formula & symmetry & method & remark & result \\
\hline
Pd2PtAg & P4/mmm & DFT (LDA) & - & unit cell volume 58.91 Å³; number of formula units Z 1; volume per atom 14.73 Å³ \\
CdCo3O4 & P3m1 & PW91 & not the ground state & unit cell volume (8 atoms) 101.3 Å³ \\